DFT results

Crystal & Symmetry & Method & Remark & Magnetic moment [μB per formula unit] \\
\hline
TaSb2 & C2/m & DFT-r2SCAN & - & 0.00 \\
Co1 P2 Ru1 & P63/mmc & DFT-r2SCAN & - & 0.00 \\
Ca7 Ge1 O48 Ru16 & Cm & DFT-r2SCAN & - & 0.00 \\
Y2CuSe & Cmcm & DFT-r2SCAN & - & 0.00 \\
Li2 Sr1 Te2 & P-3m1 & r2SCAN+rVV10 & - & 0.00 \\
Fe1 Te2 Ti5 & I4/mcm & DFT-PBE & - & 0.00 \\
Rb3FeSi2O7 & C2/c & DFT-r2SCAN & - & 0.00 \\
In1 Li1 S4 Zn2 & I-42m & HSE06+D3 & - & 0.00 \\
H9 La1 Os1 & P-6m2 & DFT-r2SCAN & - & 0.00 \\
As1 Bi3 Te6 & R3m & DFT-r2SCAN & - & 0.00 \\
CoCu2In2 & P3m1 & DFT-HSE06 & doubtful; another spin order may be lower & 1.9 \\
corundum V2O3 & R-3c & DFT-PBE & other calculations of this phase find no net moment & 2.25 \\
Co2 Gd2 Ge3 Si3 & C2 & PBEsol+U & another spin order may be lower & 14.05 \\
Ag1 Al1 Sr1 & P213 & DFT-r2SCAN & - & 0.00 \\
S3 Se3 Ti2 V1 & P3m1 & HISS & another spin order may be lower & 1.24 \\
Ge2 Rh2 Sr1 & I4/mmm & DFT-r2SCAN & - & 0.00 \\
Sc2SbP & P63/mmc & DFT-r2SCAN & - & 0.00 \\
Fe4 Se1 Te3 & Fmm2 & DFT (LDA) & another spin order may be lower & 7.37 \\
Cr1 S6 Ta2 & P-31m & r2SCAN+D3(BJ) & - & 2.00 \\
Se2 Te2 V1 W1 & P-6m2 & DFT-PBE & another spin order may be lower & 0.85 \\
C16 Zr2Ni & I4/mcm & DFT-r2SCAN & - & 0.00 \\
Ca1 Cr1 F5 & P212121 & r2SCAN+U & - & 3.00 \\
Nb3In6Si & P-6m2 & DFT-r2SCAN & - & 0.00 \\
Ir1 O3 Sb1 & R-3 & r2SCAN+rVV10 & - & 0.00 \\